Fe5Ge (P-3m1) / r²SCAN / mean formation energy of a set of vacancies: 0.99 eV
Ru3Th7 (P6_3mc) / r²SCAN / ε′(633 nm): -12 / imaginary dielectric function ε2(633 nm): 27
SnPt2CuO7 (P-1) / r2SCAN+U / magnetization M: 0.00 μ_B/atom
CrCaSrF7 (Pnma) / r2SCAN+U / spontaneous magnetization: 0.25 T
Ga2Ag2TeSe3 (C2), (1 1 0) face, Te termination above Ga, from the bulk band edges / r2SCAN+rVV10 / surface ionization potential: 5.39 eV
Pt12Rh3V (P4/mmm) / r2SCAN + spin-orbit coupling / V orbital magnetic moment (spin quantization axis along c): 0.042 μB / V orbital magnetic moment (spin quantization axis along [110]): 0.046 μB
TiVGa (P4/nmm) / r²SCAN / resistivity × MFP, worst axis: 41.6 ×10⁻¹⁶ Ω m²
BeHgS2 (I-42d), H interstitial / r2SCAN with HSE06 band edges / unpaired-electron count n_unp at a net charge of +1: 0.00 / unpaired-electron count n_unp at a net charge of 0: 1 / unpaired-electron count n_unp at a net charge of -1: 0.00
Be7MgS5Se3 (P3m1) / GAM / calculated electronic band gap: 2.96 eV
Pd4Ti2HfAs4 (Pm) / r²SCAN / plasma frequency: 0.84 eV / root-mean-square Fermi velocity: 1.91 ×10⁵ m/s / product of resistivity and mean free path: 148 ×10⁻¹⁶ Ω m² / minimum plasma energy ħω_p: 0.59 eV / largest principal plasma frequency: 1.00 eV / resistivity × MFP along the best axis: 100 ×10⁻¹⁶ Ω m²
Lu4Al2O9 (P21/c) / r²SCAN / nearest-neighbour Al–O distance: 1.73 Å / nearest-neighbour Lu–O distance: 2.15 Å
TiZrLi4O6 (C2) / r²SCAN / electron m* at 9° relative to [101]: 1.9 m_0 / electron effective mass along [010]: 1.9 m_0 / electron m* at 10° relative to [10−1]: 3.4 m_0
SnSi5 (Imm2), -1.5% uniaxial strain along [001] / B3PW91 / calculated direct band gap: 1.587 eV
YMg5Ni2 (Immm) / r²SCAN / stiffness coefficient c44: 17.4 GPa / stiffness coefficient c55: 37.2 GPa / stiffness coefficient c66: 47.2 GPa
Sr3In2Ge (Cmcm) / r²SCAN / plasma frequency: 2.47 eV / root-mean-square Fermi velocity: 4.39 ×10⁵ m/s / product of resistivity and mean free path: 37.5 ×10⁻¹⁶ Ω m² / minimum plasma energy ħω_p: 0.97 eV / largest principal plasma frequency: 3.95 eV / resistivity × MFP along the best axis: 15.1 ×10⁻¹⁶ Ω m²
PtPd2Ni4 (Cmmm) / r²SCAN / bare conduction-electron plasma energy Ep: 5.95 eV / minimum unscreened plasma energy over polarizations: 4.81 eV / −ε′/ε″ (633 nm): 0.86 / solar absorptance αs (opaque): 26 % / T_vis of a 10 nm film: 24 % / spectral width of the hyperbolic regime: 0.00 eV